Sc2In2AlN5 in R3m, R3m order with 25% unlike pairs
functional: r2SCAN
density: 6.110 g/cm^3
avg. NN distance r_NN: 2.219 angstrom

tetragonal BeGeN₂ in I-42d, tetragonal, Ge vacancy defect (VGe)
functional: r2SCAN with HSE06 band edges
number of unpaired electrons in the -3 charge state: 1
number of unpaired electrons in the -4 charge state: 0.00